First-principles data

DFT (r2SCAN) gives Y₄Pt₂O [P2₁/m] a minimum yttrium–oxygen bond distance d_min of 2.20 Å and a minimum yttrium–platinum bond distance d_min of 2.82 Å.
DFT (r2SCAN) gives AuInAl [P4/nmm] a minimum gold–aluminum bond distance d_min of 2.59 Å and a minimum gold–indium bond distance d_min of 2.85 Å.
DFT (r2SCAN) predicts that Ba₃AgAl₄ [Pmmn] has a shortest Al–Al bond length of 2.71 Å, a minimum silver–aluminum bond distance d_min of 2.72 Å and a minimum barium–silver bond distance d_min of 3.25 Å.
DFT (r2SCAN) predicts that SrYRh₄ [F4̄3m] has a shortest Rh–Rh bond length of 2.68 Å, a minimum yttrium–rhodium bond distance d_min of 3.14 Å and a minimum strontium–rhodium bond distance d_min of 3.15 Å.
r2SCAN+rVV10 gives Bi₃AsSe₂ [C2/c] a minimum bismuth–arsenic bond distance d_min of 2.93 Å and a minimum bismuth–selenium bond distance d_min of 3.01 Å.
DFT (r2SCAN) predicts that HfIrZn₁₁ [C2/m] has a shortest Zn–Zn bond length of 2.51 Å, a minimum iridium–zinc bond distance d_min of 2.53 Å and a minimum hafnium–zinc bond distance d_min of 3.03 Å.
r2SCAN+rVV10 predicts that BaAgTe₂ [P4/nmm] has a minimum silver–tellurium bond distance d_min of 2.91 Å, a shortest Te–Te bond length of 3.33 Å and a minimum barium–tellurium bond distance d_min of 3.47 Å.
DFT (r2SCAN) gives VAuGa₂ [P4/mmm] a minimum gold–gallium bond distance d_min of 2.76 Å and a minimum vanadium–gallium bond distance d_min of 2.76 Å.
DFT (r2SCAN) predicts that chalcopyrite Ga₀.₅Al₀.₅P has a minimum aluminum–phosphorus bond distance d_min of 2.37 Å and a minimum gallium–phosphorus bond distance d_min of 2.37 Å.
DFT (r2SCAN) gives Ca2CuGa3Ge4 [P-4m2] a minimum gallium–germanium bond distance d_min of 2.45 Å, a minimum copper–germanium bond distance d_min of 2.56 Å and a minimum calcium–copper bond distance d_min of 3.26 Å.
DFT (r2SCAN) predicts that Zr6FeZn5 [Immm] has a minimum zirconium–iron bond distance d_min of 2.81 Å and a minimum zirconium–zinc bond distance d_min of 2.84 Å.
DFT (r2SCAN) predicts that CaLaZn₂Si₂ [P3̄m1] has a minimum zinc–silicon bond distance d_min of 2.42 Å, a minimum calcium–silicon bond distance d_min of 3.23 Å and a minimum lanthanum–zinc bond distance d_min of 3.23 Å.
DFT (r2SCAN) predicts that Ni6Ir2Ga [P-1] has a minimum nickel–gallium bond distance d_min of 2.45 Å, a shortest Ni–Ni bond length of 2.47 Å, a minimum nickel–iridium bond distance d_min of 2.51 Å and a minimum iridium–gallium bond distance d_min of 2.56 Å.
DFT (r2SCAN) gives MgInRhO4 [P4122] a minimum magnesium–oxygen bond distance d_min of 2.00 Å, a minimum rhodium–oxygen bond distance d_min of 2.06 Å and a minimum indium–oxygen bond distance d_min of 2.16 Å.
r2SCAN+rVV10 predicts that Ra2PBr [R-3m] has a minimum radium–phosphorus bond distance d_min of 3.27 Å and a minimum radium–bromine bond distance d_min of 3.60 Å.
DFT (r2SCAN) gives DyYO₂(CN₂) [P3m1] a minimum carbon–nitrogen bond distance d_min of 1.23 Å, a minimum dysprosium–oxygen bond distance d_min of 2.22 Å and a minimum yttrium–oxygen bond distance d_min of 2.23 Å.
r2SCAN+rVV10 predicts that K₃CeNp₂S₆ [C2/m] has a minimum neptunium–sulfur bond distance d_min of 2.83 Å, a minimum cerium–sulfur bond distance d_min of 2.86 Å and a minimum potassium–sulfur bond distance d_min of 3.19 Å.
DFT (r2SCAN) predicts that HfZr₁₄Nb [Amm2] has a minimum zirconium–niobium bond distance d_min of 3.12 Å, a minimum hafnium–zirconium bond distance d_min of 3.15 Å and a shortest Zr–Zr bond length of 3.15 Å.
r2SCAN+rVV10 gives ZrNbTe₄ [C2/m] a minimum niobium–tellurium bond distance d_min of 2.83 Å and a minimum zirconium–tellurium bond distance d_min of 2.88 Å.
r2SCAN+rVV10 predicts that Ba₃GaAs₃ [Pnma] has a minimum gallium–arsenic bond distance d_min of 2.49 Å and a minimum barium–arsenic bond distance d_min of 3.18 Å.
r2SCAN+rVV10 predicts that Cs2GeOSeS [C2/m] has a minimum germanium–oxygen bond distance d_min of 1.84 Å, a minimum germanium–sulfur bond distance d_min of 2.15 Å, a minimum germanium–selenium bond distance d_min of 2.29 Å, a minimum cesium–oxygen bond distance d_min of 3.33 Å and a minimum cesium–sulfur bond distance d_min of 3.43 Å.
DFT (r2SCAN) predicts that CoPd₄Cu [P4/mmm] has a minimum cobalt–palladium bond distance d_min of 2.61 Å and a minimum palladium–copper bond distance d_min of 2.62 Å.
r2SCAN+U predicts that FeSnF6 [P-1] has a minimum tin–fluorine bond distance d_min of 1.97 Å and a minimum iron–fluorine bond distance d_min of 2.04 Å.
r2SCAN+rVV10 gives CrV₂Te₂Se₄ [Pc] a minimum vanadium–selenium bond distance d_min of 2.49 Å and a minimum chromium–tellurium bond distance d_min of 2.68 Å.
DFT (r2SCAN) predicts that Ni2PdGe2 [Pm] has a minimum nickel–germanium bond distance d_min of 2.35 Å and a minimum palladium–germanium bond distance d_min of 2.44 Å.
DFT (r2SCAN) gives Ti3CoIr2GaAl2 [Amm2] a minimum cobalt–aluminum bond distance d_min of 2.43 Å, a minimum cobalt–gallium bond distance d_min of 2.44 Å, a minimum iridium–aluminum bond distance d_min of 2.62 Å and a minimum titanium–iridium bond distance d_min of 2.66 Å.
DFT (r2SCAN) predicts that CuAl₈ [I4/mmm] has a shortest Al–Al bond length of 2.72 Å and a minimum copper–aluminum bond distance d_min of 2.75 Å.
DFT (r2SCAN) gives Y3AgZn [Cmcm] a minimum yttrium–silver bond distance d_min of 3.09 Å and a minimum yttrium–zinc bond distance d_min of 3.09 Å.
DFT (r2SCAN) predicts that NH4YbCl3 [R3] has a minimum nitrogen–hydrogen bond distance d_min of 1.03 Å, a minimum hydrogen–chlorine bond distance d_min of 2.38 Å and a minimum ytterbium–chlorine bond distance d_min of 2.70 Å.
DFT (r2SCAN) predicts that Ca₅Ag₄Ge [P4/mmm] has a minimum calcium–germanium bond distance d_min of 3.13 Å and a minimum calcium–silver bond distance d_min of 3.17 Å.
DFT (r2SCAN) gives MoPt₂GeSi₂ [Pmc2₁] a minimum platinum–silicon bond distance d_min of 2.42 Å, a minimum platinum–germanium bond distance d_min of 2.46 Å and a minimum molybdenum–silicon bond distance d_min of 2.54 Å.
r2SCAN+U+rVV10 predicts that CsMn₂InCl₆ [C2/c] has a minimum manganese–chlorine bond distance d_min of 2.32 Å, a minimum indium–chlorine bond distance d_min of 2.98 Å and a minimum cesium–chlorine bond distance d_min of 3.46 Å.